Computed values

Formula; Functional; Result
TbZn(110) (Pm-3m)/GaSb(110) (F-43m) interface; r2SCAN+rVV10; "shortest nearest-neighbour distance across the interface 2.62 angstrom; interfacial dipole -0.684 eV"
W(100) (Pm-3n)/PbSe(100) (Fm-3m) interface; r2SCAN+rVV10; shortest nearest-neighbour distance across the interface 2.51 angstrom
Ag(111) (Fm-3m)/GeS(001) (Pnma) interface, fit 3; r2SCAN+rVV10; "shortest nearest-neighbour distance across the interface 2.51 angstrom; interfacial dipole 0.252 eV"
NiAl(110) (Pm-3m)/NiFe2O4(100) (Imma) [spinel (110)] interface; r2SCAN+rVV10; "shortest nearest-neighbour distance across the interface 1.77 angstrom; interfacial dipole -0.40 eV"
Rh(110) (Fm-3m)/InS(010) (Pnnm) interface, fit 4; r2SCAN+rVV10; "shortest nearest-neighbour distance across the interface 2.17 angstrom; interfacial dipole -1.20 eV"
Ti(0001) (P6_3/mmc)/CaI2(0001) (P-3m1) interface, fit 2; r2SCAN+rVV10; "shortest nearest-neighbour distance across the interface 2.80 angstrom; interfacial dipole 1.17 eV"
PbS(110) (Fm-3m)/Cu2O(110) (Pn-3m) interface; r2SCAN+rVV10; shortest nearest-neighbour distance across the interface 2.12 angstrom
ZrN(100) (Fm-3m)/La2O3(0001) (P-3m1) interface; r2SCAN+rVV10; "shortest nearest-neighbour distance across the interface 2.10 angstrom; interfacial dipole -0.09 eV"
MoTe2(001) (P2_1/m)/SrSiO3(10-1) (C2/c) interface; r2SCAN+rVV10; "shortest nearest-neighbour distance across the interface 2.52 angstrom; interfacial dipole 0.40 eV"
Zr(0001) (P6_3/mmc)/LaCrO3(110) (Pnma) interface; r2SCAN+rVV10; "shortest nearest-neighbour distance across the interface 2.08 angstrom; interfacial dipole 1.42 eV"
TaAs(101) (I4_1md)/Cu2MgSiS4(110) (Pmn2_1) interface; r2SCAN+rVV10; "shortest nearest-neighbour distance across the interface 2.29 angstrom; interfacial dipole 0.20 eV"
ZrSi2(010) (Cmcm)/SrS(100) (Fm-3m) interface; r2SCAN+rVV10; shortest nearest-neighbour distance across the interface 2.83 angstrom
SrPd2(110) (Fd-3m)/CuBSe2(101) (I-42d) interface; r2SCAN+rVV10; "shortest nearest-neighbour distance across the interface 2.44 angstrom; interfacial dipole -0.551 eV"
ZrGe2(001) (Cmcm)/CaGa4O7(110) (C2/c) interface; r2SCAN+rVV10; "shortest nearest-neighbour distance across the interface 2.02 angstrom; interfacial dipole 0.314 eV"
I41/amd Sn(110) on P213 FeSi(110); r2SCAN+rVV10; "shortest nearest-neighbour distance across the interface 2.55 angstrom; interfacial dipole -0.684 eV"
Na(110) (Im-3m)/AlInN2(010) (Pmc2_1) [wurtzite (10-10)] interface; r2SCAN+rVV10; "shortest nearest-neighbour distance across the interface 2.47 angstrom; interfacial dipole -1.46 eV"
RbPrSe2(10-14) (R-3m)/Cu2O(110) (Pn-3m) interface; r2SCAN+rVV10; "shortest nearest-neighbour distance across the interface 2.21 angstrom; interfacial dipole -0.473 eV"
RuO2(100) (P4_2/mnm)/FeP2(010) (Pnnm) interface; r2SCAN+rVV10; "shortest nearest-neighbour distance across the interface 1.56 angstrom; interfacial dipole 0.67 eV"
P41212 SiO2(101) on I-42d AgAlS2(110); r2SCAN+rVV10; shortest nearest-neighbour distance across the interface 1.72 angstrom
Pmmn TaNi3(010) on F-43m InP(110); r2SCAN+rVV10; "shortest nearest-neighbour distance across the interface 2.13 angstrom; interfacial dipole 0.14 eV"
Im-3m Ta(111) on P-3m1 TiS2(0001); r2SCAN+rVV10; "shortest nearest-neighbour distance across the interface 2.36 angstrom; interfacial dipole -2.12 eV"
Ag(111) (Fm-3m)/TaAs(001) (I4_1md) interface; r2SCAN+rVV10; shortest nearest-neighbour distance across the interface 2.76 angstrom
SiO2(100) (P4_32_12)/MoS2(0001) (R3m) interface; r2SCAN+rVV10; shortest nearest-neighbour distance across the interface 2.25 angstrom
Pnma Ru2Si(010) on Pnma GdAlO3(001); r2SCAN+rVV10; "shortest nearest-neighbour distance across the interface 1.78 angstrom; interfacial dipole 1.05 eV"
Rh(100) (Fm-3m)/NdSe2(100) (P2_1/c) interface; r2SCAN+rVV10; "shortest nearest-neighbour distance across the interface 2.47 angstrom; interfacial dipole 0.21 eV"
Pnma Ni2Si(001) on C2/c Bi2Ti4O11(100); r2SCAN+rVV10; "shortest nearest-neighbour distance across the interface 1.62 angstrom; interfacial dipole 1.23 eV"
P-4m2 InGaP2(001) [zincblende (100)] on Pa-3 PtP2(100); r2SCAN+rVV10; shortest nearest-neighbour distance across the interface 2.22 angstrom
LaRh(111) (Cmcm)/Si2CN4(100) (Aea2) interface; r2SCAN+rVV10; "shortest nearest-neighbour distance across the interface 2.31 angstrom; interfacial dipole -1.72 eV"
TaIr3(100) (Pm-3m)/TaP(001) (I4_1md) interface; r2SCAN+rVV10; shortest nearest-neighbour distance across the interface 2.57 angstrom
CrB(010) (Cmcm)/SrZrO3(100) (Pm-3m) interface; r2SCAN+rVV10; "shortest nearest-neighbour distance across the interface 2.02 angstrom; interfacial dipole 1.19 eV"
I-4 Ni3P(110) on F-43m BeS(110); r2SCAN+rVV10; "shortest nearest-neighbour distance across the interface 2.23 angstrom; interfacial dipole 0.03 eV"
YAg(100) (Pm-3m)/BaTiO3(100) (P4mm) interface; r2SCAN+rVV10; "shortest nearest-neighbour distance across the interface 2.30 angstrom; interfacial dipole -0.79 eV"